First-principles data

When Ge2Te3 in P-31m is calculated with sX-LDA, the calculated electronic band gap is 0.00 eV.

When Y$_{4}$SnTe$_{4}$(010) in C2/m (8.6 Å film) is calculated with SCAN+rVV10, the calculated electronic band gap is 0.47 eV.

We ran HSE06 on KHg$_{2}$NbMo$_{2}$Te$_{2}$Se$_{4}$ in Cm and found that its calculated electronic band gap is 1.01 eV.

We ran LAK on Ce2AsCl2I in P4mm and found that its calculated electronic band gap is 0.00 eV.

When KAgCd2Cl6 in C2/c is calculated with r2SCAN+rVV10, the calculated electronic band gap is 2.61 eV.

We ran HSE06 on SrRhO$_{3}$ in Cmcm and found that its calculated electronic band gap is 0.00 eV.

When Hf$_{3}$GeO$_{8}$ in P$\bar{4}$3m is calculated with HSE06, the calculated electronic band gap is 6.10 eV.

Experimentally, unstrained Al0.25Ga0.25In0.5P (alloy, F-43m) has a band gap of 2.25 eV (disordered alloy, at direct-indirect crossover composition). When In$_{2}$GaAlP$_{4}$ in Pm (-2% uniaxial strain along [010]) is calculated with r2SCAN, the calculated electronic band gap is 1.31 eV.

We ran HSE06 on C$_{16}$H$_{14}$F$_{6}$N$_{4}$O$_{6}$S$_{2}$Te$_{2}$ in P$\bar{1}$ and found that its calculated electronic band gap is 2.00 eV.

We ran HSE06 on Ag$_{3}$Rh(PO$_{4}$)$_{2}$ in C2/m and found that its calculated electronic band gap is 2.96 eV.

When Sr$_{2}$Ag$_{2}$SeTeF$_{2}$ in P4mm is calculated with HSE06, the calculated electronic band gap is 1.91 eV.

When Al$_{2}$SbAs in P$\bar{4}$m2 is calculated with HSE06, the calculated electronic band gap is 1.33 eV.